Calculated properties

We ran HSE06 on an O vacancy in Mg5CdO6 [C2/m, no. 12] (site 8j at 0.24 0.18 0.24) (remark: further charges may be stable) and found that its transition level above valence band (+2/+1) is 2.21 eV, its transition level below conduction band (+2/+1) is 2.34 eV, its transition level above valence band (+1/0) is 2.66 eV and its transition level below conduction band (+1/0) is 1.90 eV.
We ran r²SCAN on Ag2AsS3 [Imm2, no. 44] and found that its mean interband ε2 from 800 to 2500 nm is 3.9.
We ran r²SCAN on Fe3Ni [P4/mmm, no. 123] and found that its states at the Fermi level is 0.78 per eV per atom.
When Ba2ZrSe2S2 [I4/mmm, no. 139] is calculated with r2SCAN+rVV10, the volume is 28.9 Å³ per atom.
When Y2PdPtAl4 [Amm2, no. 38] is calculated with r²SCAN, the calculated band gap with spin-orbit coupling is 0.00 eV.
When TiPtNiZn [I-4m2, no. 119] is calculated with r²SCAN, the lowest optical phonon at the zone centre (negative if imaginary) is 138.0 cm⁻¹.
We ran r2SCAN+rVV10 on amorphous In0.74Hf0.26O1.63 (remark: a learned potential made the glass) and found that its mean Born charge (Hf) is 4.89 e, its mean Born charge (In) is 3.30 e and its mean Born charge (O) is -2.29 e.
When electrons in the conduction band of Zn3Mo2O9 [P21/m, no. 11] is calculated with HSE06 + SOC (remark: The electrons are so heavy that they may hop rather than move in bands, which the calculation assumes), the Seebeck coefficient at 900 K (doping 1e+18 per cm³) is -792 μV/K, the Seebeck coefficient at 900 K (doping 1e+19 per cm³) is -594 μV/K, the Seebeck coefficient at 900 K (doping 1e+20 per cm³) is -396 μV/K and the Seebeck coefficient at 900 K (doping 1e+21 per cm³) is -199 μV/K.
When Rb2Hf3O6(O2) [P-1, no. 2] is calculated with HSE06, the net moment is 0.00 μB per atom.
When Sc5Rh4Ag [P4/mmm, no. 123] is calculated with r²SCAN, the field gradient Vzz (Ag) is 2.21 ×10²¹ V/m² and the field gradient's asymmetry (Ag) is 0.00.
When BeAl2SnN4 [Pc] is calculated with r²SCAN, the density is 4.60 g/cm³, the energy above competing phases is 42 meV/atom and the cohesive energy is 5.20 eV/atom.
We ran r2SCAN+rVV10 on Tl3Pu2Br8 [C2/m, no. 12] and found that its site moments (Pu) is 5.16 μB.
When Fr5CuO2Te [P4/mmm, no. 123] (-3% biaxial strain in the (110) plane) is calculated with HISS, the lowest optical phonon at the zone centre (negative if imaginary) is 26.05 cm⁻¹.
When Ba2YFe3O8 [P4/mmm, no. 123] (-2.25% biaxial strain in the (100) plane, other dimensions held) is calculated with GGA-PBEsol, the density of states within about 0.4 eV of the Fermi level is 0.407 states/eV per atom, the spin polarisation near the Fermi level is -53.01 % and the largest spin moment on one atom is 3.016 μB. When unstrained Ba2YFe3O8 (P4/mmm) is measured, the ordered moment is 3.8 μB (for Fe, 10 K, neutron diffraction).
We ran LDA on CaAg2SiSe4 [I222, no. 23] (remark: doubtful: it relaxed to a cell whose proportions differ from the given one's by over 8%) and found that its energy of formation is -0.66 eV per atom.
When amorphous Al0.29Ti0.27Zr0.25Hf0.19O1.855 is calculated with r2SCAN+rVV10 (remark: a learned potential made the glass), the Cahill-Pohl minimum thermal conductivity at 300 K is 1.1 W/(m K), the Cahill-Pohl minimum thermal conductivity at high temperature is 1.3 W/(m K), the longitudinal speed of sound is 5.89 km/s and the transverse speed of sound is 3.11 km/s.
When In3Ga2P3As2 [Imm2, no. 44] (+1% biaxial strain in the (001) plane) is calculated with GGA-PBEsol, the volume is 24.5 Å³ per atom.
When Cs2NaTi3F12 [R-3m, no. 166] is calculated with r2SCAN+U, the electron density of states mass is 5.3 m_e, the effective density of conduction states at 300 K is 3.1e+20 per cm³, the distance to the next conduction band of its spin is 0.04 eV, the distance to the conduction bottom of the other spin is 0.67 eV, the hole mass is 11 m_e and the hole density of states mass is 7.3 m_e.
When Cd2In2Se5 [P21, no. 4] is calculated with HSE06, the calculated least direct gap is 1.74 eV.
We ran HSE03 on Zr2AlC [C2/m, no. 12] and found that its calculated band gap is 0.00 eV.
We ran r²SCAN on Cr2AlC [R-3m] and found that its vibrational free energy (50 K) is 64 meV/atom, its vibrational free energy (100 K) is 63 meV/atom, its vibrational free energy (200 K) is 55 meV/atom, its vibrational free energy (298 K) is 39 meV/atom, its vibrational free energy (600 K) is -46 meV/atom and its vibrational free energy (1000 K) is -215 meV/atom.
We ran r²SCAN on Ga4Al [P4/mmm, no. 123] and found that its width of hyperbolic range is 0.00 eV and its mean interband ε2 from 800 to 2500 nm is 68.
When AgCd2AlTe4 [I-42m, no. 121] (at 3 GPa) is calculated with LDA, the volume is 29.7 Å³ per atom.
We ran r²SCAN on Sc3Fe [Pnma, no. 62] and found that its mean Bader basin volume (Sc) is 15.5 Å³ and its mean Bader basin volume (Fe) is 33.6 Å³.
When Fe substituting for Al in amorphous Al0.5N0.5 (mean over sites) is calculated with HSE06 (remark: this method missed its lab check in oxides; a learned potential made the glass), the vertical level above valence band (charge +1 to 0) is 1.33 eV, the vertical level below conduction band (charge +1 to 0) is 2.16 eV, the vertical level above valence band (charge 0 to -1) is 2.90 eV, the vertical level below conduction band (charge 0 to -1) is 0.61 eV, the vertical level above valence band (charge -1 to 0) is 1.26 eV and the vertical level below conduction band (charge -1 to 0) is 2.25 eV.
When Sc2CuGa [Fm-3m, no. 225] is calculated with r²SCAN, the interband ε2 (3 eV) is 11 and the interband ε2 (5 eV) is 10.
When Sc4Ta2In3C3 [C2/c, no. 15] is calculated with r²SCAN, the states at the Fermi level per eV per atom of its element (Sc 3d) is 0.63, the states at the Fermi level per eV per atom of its element (Ta 5d) is 0.75, the states at the Fermi level per eV per atom of its element (In 5s) is 0.052, the states at the Fermi level per eV per atom of its element (In 5p) is 0.31 and the states at the Fermi level per eV per atom of its element (C 2p) is 0.11.
When Nb2GaC (niobium gallium carbide) [R3m, no. 160] is calculated with r²SCAN, the states at the Fermi level is 0.41 per eV per atom.
When NaIn(TeO3)2 [Pbca, no. 61] is calculated with r²SCAN, the mean Bader basin volume (Na) is 9.4 Å³, the mean Bader basin volume (In) is 11.6 Å³, the mean Bader basin volume (Te) is 18.3 Å³ and the mean Bader basin volume (O) is 15.6 Å³.
We ran r²SCAN on CuAsOSe [P21, no. 4] and found that its volume is 18.6 Å³ per atom.
When rhombohedral AgScO2(0001) on monoclinic BaBiO3(20-1) is calculated with r2SCAN+rVV10, the work of separation is 1.83 J/m², the shortest distance across is 2.04 Å and the interface dipole is -0.180 eV.
When Li4SbN3 [C2, no. 5] is calculated with a learned potential, on a structure that the potential relaxed and DFT didn't, the volume by a learned potential, on a structure that it relaxed and DFT didn't is 10.51 Å³ per atom, the formation energy by a learned potential, on a structure that it relaxed and DFT didn't is -0.310 eV per atom and the energy above rivals by a learned potential, on a structure that it relaxed and DFT didn't is 166 meV per atom.